First-principles data

Task: estimate the r²SCAN result for tetragonal La$_{2}$MgZn$_{4}$Si$_{3}$ (space group P$\bar{4}$m2, No. 115).
Answer: mean Bader effective charge Q$_{B}$ of La 1.42 e, mean Bader effective charge Q$_{B}$ of Mg 1.47 e, mean Bader effective charge Q$_{B}$ of Zn -0.39 e and mean Bader effective charge Q$_{B}$ of Si -0.91 e